Simulation summary

- rhombohedral ZnPtO3 (R-3, #148): r2SCAN average frequency weighted by the Zn partial VDOS 170 1/cm, average frequency weighted by the Pt partial VDOS 202 1/cm, average frequency weighted by the O partial VDOS 488 1/cm
- ZrN(100) on a SnSe2(0001) substrate: r2SCAN+rVV10 shortest interatomic distance across the interface 2.70 angstrom, interfacial dipole shift -3.11 eV
- monoclinic Ga2O3(100) with an InAs(100) overlayer: r2SCAN+rVV10 with HSE06 band edges band offset VBM(film) − VBM(substrate) 3.35 eV, band offset CBM(film) − CBM(substrate) -0.52 eV
- monoclinic CuMnTe4 (P2/m, #10): r2SCAN with spin–orbit coupling μ_orb of Mn (spins ∥ [1 0 0.72]) 0.054 μB
- tetragonal CsRb2AsO4 (I-42m, #121), lattice parameters set to CsK2AsO4 values: r2SCANh calculated VBM–CBM gap 5.11 eV
- monoclinic BaTa2O6 (C2/m, #12), 300 K: r2SCAN 3rd-order/2nd-order force ratio in percent for thermal displacements with classical statistics 15, 4ph percentage of the scattering rate of heat-carrying modes 9, 100 × κ_C/(κ_P + κ_C) 4
- rutile (TiO2), hydrogen in an interstitial position paired with an aluminum-on-titanium substitution: r2SCAN (remark: sensitive to the host's soft mode) association energy ((Al_Ti–H_i) (q = 0) from Al_Ti (q = -1) + H_i (q = +1), energy released on pairing) 0.13 eV
- monoclinic CsBeCl3 (C2/m, #12), (110) face, 20.9 Å thick film: r2SCAN E_surf 0.13 J m-2